r2SCAN+rVV10 run on amorphous Ge48In11S25Se16 (remark: a learned potential made the glass) finished: harmonic cV at 500 K = 0.357 J/g·K, harmonic cV at 600 K = 0.360 J/g·K
r2SCAN+rVV10 run on amorphous Ta52Ga26Zn22 oxide (remark: a learned potential made the glass) finished: harmonic cV at 500 K = 0.408 J/g·K, harmonic cV at 600 K = 0.423 J/g·K
r2SCAN+rVV10 run on amorphous titanium niobium tantalum bismuth oxide (Ti0.3Nb0.26Ta0.24Bi0.2O2.15) (remark: a learned potential made the glass) finished: harmonic cV at 100 K = 0.163 J/g·K, harmonic cV at 150 K = 0.239 J/g·K, harmonic cV at 200 K = 0.297 J/g·K, harmonic cV at 250 K = 0.341 J/g·K, harmonic cV at room temperature = 0.373 J/g·K, harmonic cV at 400 K = 0.416 J/g·K
r2SCAN+rVV10 run on a-Hf22.7Mg6.2Zr5.5Si2.2O56.5N7 (remark: a learned potential made the glass) finished: harmonic cV at 100 K = 0.131 J/g·K, harmonic cV at 150 K = 0.199 J/g·K, harmonic cV at 200 K = 0.253 J/g·K, harmonic cV at 250 K = 0.293 J/g·K, harmonic cV at room temperature = 0.323 J/g·K, harmonic cV at 400 K = 0.361 J/g·K
r2SCAN+rVV10 run on amorphous titanium germanium tantalum oxide (Ti0.38Ge0.33Ta0.29O2.145) (remark: a learned potential made the glass) finished: harmonic cV at 100 K = 0.183 J/g·K, harmonic cV at 150 K = 0.272 J/g·K, harmonic cV at 200 K = 0.342 J/g·K, harmonic cV at 250 K = 0.396 J/g·K, harmonic cV at room temperature = 0.437 J/g·K, harmonic cV at 400 K = 0.493 J/g·K
r2SCAN+rVV10 run on amorphous zinc tin hafnium oxide (Zn0.43Sn0.4Hf0.17O1.57) (remark: a learned potential made the glass) finished: harmonic cV at 100 K = 0.169 J/g·K, harmonic cV at 150 K = 0.245 J/g·K, harmonic cV at 200 K = 0.304 J/g·K, harmonic cV at 250 K = 0.347 J/g·K, harmonic cV at room temperature = 0.379 J/g·K, harmonic cV at 400 K = 0.419 J/g·K
r2SCAN+rVV10 run on a-Se-S-Ge (32 at.% S and 5 at.% Ge, balance Se) (remark: a learned potential made the glass) finished: harmonic cV at 100 K = 0.254 J/g·K, harmonic cV at 150 K = 0.306 J/g·K, harmonic cV at 200 K = 0.336 J/g·K, harmonic cV at 250 K = 0.353 J/g·K, harmonic cV at room temperature = 0.363 J/g·K, harmonic cV at 400 K = 0.375 J/g·K
r2SCAN+rVV10 run on a-Te-Se-Ge (16 at.% Se and 5 at.% Ge, balance Te) (remark: a learned potential made the glass) finished: harmonic cV at 100 K = 0.177 J/g·K, harmonic cV at 150 K = 0.194 J/g·K, harmonic cV at 200 K = 0.202 J/g·K, harmonic cV at 250 K = 0.206 J/g·K, harmonic cV at room temperature = 0.208 J/g·K, harmonic cV at 400 K = 0.210 J/g·K
r2SCAN+rVV10 run on a-S-Si-Ag (23 at.% Si and 20 at.% Ag, balance S) (remark: a learned potential made the glass) finished: harmonic cV at 100 K = 0.270 J/g·K, harmonic cV at 150 K = 0.349 J/g·K, harmonic cV at 200 K = 0.402 J/g·K, harmonic cV at 250 K = 0.438 J/g·K, harmonic cV at room temperature = 0.463 J/g·K, harmonic cV at 400 K = 0.492 J/g·K
r²SCAN run on amorphous Fe60Al19B14Si7 (remark: a learned potential made the glass) finished: harmonic cV at 500 K = 0.557 J/g·K, harmonic cV at 600 K = 0.567 J/g·K
r²SCAN run on Zr-Ni amorphous alloy (35 at.% Ni, balance Zr) (remark: a learned potential made the glass) finished: harmonic cV at 500 K = 0.308 J/g·K, harmonic cV at 600 K = 0.309 J/g·K
r2SCAN+rVV10 run on a-Si32.3La4.7Al2.4O31.5N29.1 (remark: a learned potential made the glass) finished: harmonic cV at 100 K = 0.189 J/g·K, harmonic cV at 150 K = 0.312 J/g·K, harmonic cV at 200 K = 0.420 J/g·K, harmonic cV at 250 K = 0.512 J/g·K, harmonic cV at room temperature = 0.589 J/g·K, harmonic cV at 400 K = 0.704 J/g·K
r²SCAN run on amorphous Fe30Co28Ni22Zr20 (remark: a learned potential made the glass) finished: harmonic cV at 500 K = 0.378 J/g·K, harmonic cV at 600 K = 0.381 J/g·K